compound & space group & case & functional & remark & result & measured \\
\hline
GaAg$_{12}$Mg$_7$ & No. 160 & - & r²SCAN & - & volumetric mass density 7.25 g cm⁻³; ΔE vs. competing phases 11 meV per atom; atomisation energy per atom 2.61 eV/atom; density of states at the Fermi energy 0.26 per eV per atom & - \\
rhombohedral Cr$_2$S$_3$ & - & - & r²SCAN & - & volumetric mass density 3.86 g cm⁻³; ΔE vs. competing phases -53 meV per atom; atomisation energy per atom 4.20 eV/atom & density = 3.77 g/cm³ (rhombohedral); Cr2S3 (phase not stated): cohesive energy = 4.05 eV per atom (heats of formation) \\
PbZr3O2 & P-4m2 & - & r2SCAN+rVV10 & - & volumetric mass density 8.40 g cm⁻³; ΔE vs. competing phases 98 meV per atom; atomisation energy per atom 6.48 eV/atom; density of states at the Fermi energy 0.25 per eV per atom & - \\
86.4SiO$_2$–13.6La$_2$O$_3$ glass (mol%) & - & - & r2SCAN+rVV10 & a learned potential made the glass & gravimetric density 3.350 g cm⁻³; E 64.7 GPa; cation coordination number (mean) 4.59; average bond length 1.919 Å; ΔE$_f$ -3.16 eV/atom & - \\
Ti8Al2SbN4 & Pmm2 & no spin & r²SCAN & - & volumetric mass density 4.84 g cm⁻³; atomisation energy per atom 5.63 eV/atom; density of states at the Fermi energy 0.465 per eV per atom & - \\
60.7SiO$_2$–19B$_2$O$_3$–20.2GeO$_2$ glass (mol%) & - & - & r2SCAN+rVV10 & a learned potential made the glass & gravimetric density 2.359 g cm⁻³; E 41.890 GPa; cation coordination number (mean) 3.679; average bond length 1.578 Å; ΔE$_f$ -2.604 eV/atom & - \\
Hf$_{0.82}$Si$_{0.13}$Zr$_{0.05}$O$_{0.918}$N$_{0.721}$ glass & - & - & r2SCAN+rVV10 & a learned potential made the glass & gravimetric density 9.006 g cm⁻³; E 158.143 GPa; cation coordination number (mean) 5.725; average bond length 2.100 Å; ΔE$_f$ -2.701 eV/atom & - \\
FeO & No. 71 & - & r2SCAN+U & - & volumetric mass density 5.84 g cm⁻³ & FeO (B1, Fm-3m): density = 5.745 g/cm³ \\
Nb$_3$ScN$_4$ & No. 221 & - & r²SCAN & - & volumetric mass density 7.32 g cm⁻³; ΔE vs. competing phases 200 meV per atom; atomisation energy per atom 6.72 eV/atom; density of states at the Fermi energy 0.43 per eV per atom & - \\
MgHg2CoTe4 & I-42m & - & r²SCAN & - & volumetric mass density 6.32 g cm⁻³; ΔE vs. competing phases 50 meV per atom; atomisation energy per atom 2.40 eV/atom & - \\
Zn$_4$HgCdSe$_6$ & No. 156 & - & r²SCAN & - & volumetric mass density 5.834 g cm⁻³; average distance from each atom to its closest neighbor 2.499 Å; a-axis length 4.104 Å; lattice constant c 20.45 Å; average distance from the Se site to its 4 nearest neighbors 2.531 Å & - \\
Ir$_2$WTi$_3$ & No. 123 & - & r²SCAN & elastically unstable & volumetric mass density 13 g cm⁻³ & - \\
Cr6B & P42/nmc & - & r²SCAN & - & volumetric mass density 6.63 g cm⁻³; ΔE vs. competing phases 17 meV per atom; atomisation energy per atom 3.98 eV/atom; density of states at the Fermi energy 0.24 per eV per atom & - \\
SnNiV$_6$ & No. 200 & - & GGA-PBEsol & - & volumetric mass density 7.421 g cm⁻³; average distance from each atom to its closest neighbor 2.338 Å; a-axis length 4.763 Å; average distance from the Sn site to its 12 nearest neighbors 2.698 Å & - \\
CuSn2As3 & Cc & - & r2SCAN+rVV10 & - & volumetric mass density 5.77 g cm⁻³; ΔE vs. competing phases -27 meV per atom; atomisation energy per atom 3.47 eV/atom; density of states at the Fermi energy 0.01 per eV per atom & - \\
Hg$_5$OS$_4$ & No. 119 & - & r²SCAN & - & volumetric mass density 7.91 g cm⁻³; ΔE vs. competing phases 169 meV per atom; atomisation energy per atom 1.89 eV/atom; density of states at the Fermi energy 0.01 per eV per atom & - \\
IrScSeS$_2$ & No. 62 & - & r²SCAN & - & volumetric mass density 7.12 g cm⁻³; ΔE vs. competing phases 145 meV per atom; atomisation energy per atom 5.08 eV/atom & - \\
ZnLa$_2$O$_4$ & No. 12 & - & r²SCAN & - & volumetric mass density 5.73 g cm⁻³ & - \\
HfGaNI & No. 63 & - & r2SCAN+rVV10 & - & volumetric mass density 6.80 g cm⁻³; ΔE vs. competing phases 91 meV per atom; atomisation energy per atom 5.16 eV/atom; density of states at the Fermi energy 0.12 per eV per atom & - \\
NbMo3 & P4/mmm & - & r²SCAN & - & volumetric mass density 9.757 g cm⁻³; average distance from each atom to its closest neighbor 2.751 Å; a-axis length 3.186 Å; lattice constant c 6.385 Å; average distance from the Nb site to its 8 nearest neighbors 2.781 Å & - \\
Ca2AuIn8 & P4/mmm & - & r²SCAN & - & volumetric mass density 7.17 g cm⁻³; ΔE vs. competing phases 35 meV per atom; atomisation energy per atom 2.81 eV/atom; density of states at the Fermi energy 0.40 per eV per atom & - \\
Ga$_3$PdCa$_2$ & No. 8 & - & r²SCAN & - & volumetric mass density 5.30 g cm⁻³; ΔE vs. competing phases -7 meV per atom; atomisation energy per atom 3.49 eV/atom; density of states at the Fermi energy 0.32 per eV per atom & - \\
InRu$_2$Sb$_5$ & No. 4 & - & r2SCAN+rVV10 & - & volumetric mass density 7.89 g cm⁻³; ΔE vs. competing phases 58 meV per atom; atomisation energy per atom 3.97 eV/atom; density of states at the Fermi energy 0.02 per eV per atom & - \\
amorphous Bi67W33 oxide & - & - & r2SCAN+rVV10 & a learned potential made the glass; the cells have voids & specific mass 7.53 g cm⁻³ & - \\
Si$_{34}$Ge$_8$Se$_{58}$ glass & - & - & r2SCAN+rVV10 & a learned potential made the glass & specific mass 3.52 g cm⁻³ & - \\
Mn$_3$V$_4$C$_2$ & No. 139 & - & r²SCAN & - & volumetric mass density 6.35 g cm⁻³; atomisation energy per atom 5.21 eV/atom; density of states at the Fermi energy 0.441 per eV per atom & - \\
CuZr$_2$Sb$_3$ & No. 115 & - & r2SCAN+rVV10 & - & volumetric mass density 7.72 g cm⁻³; ΔE vs. competing phases 69 meV per atom; atomisation energy per atom 4.63 eV/atom; density of states at the Fermi energy 0.46 per eV per atom & - \\
Au$_3$Zr$_2$Mg & No. 123 & - & r²SCAN & - & volumetric mass density 11.70 g cm⁻³; average distance from each atom to its closest neighbor 2.904 Å; a-axis length 3.155 Å; lattice constant c 11.38 Å; average distance from the Zr site to its 12 nearest neighbors 3.036 Å & - \\
GaScPt$_7$Sr$_7$F$_{48}$ & No. 1 & - & r²SCAN & - & volumetric mass density 5.17 g cm⁻³; ΔE vs. competing phases 60 meV per atom; atomisation energy per atom 4.28 eV/atom & - \\
NaLa3In2Se8 & Cmc21 & - & r²SCAN & - & volumetric mass density 5.74 g cm⁻³; atomisation energy per atom 4.35 eV/atom & - \\
44.9Nb$_2$O$_5$–29TiO$_2$–10.1SiO$_2$–15.9TeO$_2$ glass (mol%) & - & - & r2SCAN+rVV10 & a learned potential made the glass & specific mass 4.30 g cm⁻³ & - \\
Ag2CO3 & P31c & - & r²SCAN & - & volumetric mass density 5.96 g cm⁻³ & Ag2CO3 (P21/m): density = 6.077 g/cm³ (given as specific gravity) \\